Compound & Space group & Functional & Result \\
\hline
monoclinic B2 S2 Se1 & No. 5 & r2SCAN+rVV10 & conventional cell volume (Z = 30) 2564 Å³ \\
SnSi7C4Ge4 & P3m1 & GFN1-xTB (tight binding) & conventional cell volume (16 atoms) 271.3 Å³; volume per atom 16.96 Å³ \\
tetragonal Bi1 S4 Tl1 & No. 125 & r2SCAN+rVV10 & conventional cell volume 289.0 Å³; number of atoms in the cell 12; volume per atom 24.08 Å³ \\
rhombohedral Cl1 Lu1 O1 & No. 166 & optB86b-vdW & conventional cell volume (hexagonal axes, 18 atoms) 329.2 Å³ \\
monoclinic Cs1 F3 Rb1 Tl1 & No. 11 & r²SCAN & conventional cell volume 295.9 Å³; number of formula units Z 2; volume per atom 24.66 Å³ \\
orthorhombic Cl2 Sr2 Te5 & No. 63 & rev-vdW-DF2 & conventional cell volume (36 atoms) 1104 Å³ \\
tetragonal Ga6 Mn2 P1 & No. 123 & r²SCAN & conventional cell volume (9 atoms) 156.4 Å³ \\
tetragonal Cu1 O4 Sn2 Zn1 & No. 99 & optB88-vdW & conventional cell volume 138.0 Å³; number of formula units Z 1 \\